Simulation summary

compound  space group  theory  superconducting critical temperature from the anisotropic Eliashberg equations with spin-orbit interaction [K]
ZrNbPt6  P4/mmm  anisotropic Eliashberg theory in PBEsol, with spin-orbit coupling  0.0